DFT results

## Au7Al [I4/mmm, #139]
EAM (force field) results
bulk modulus: 149 GPa

## Ca2YAgSe4 [P2/m, #10]
r2SCAN+rVV10 results
bulk modulus: 61 GPa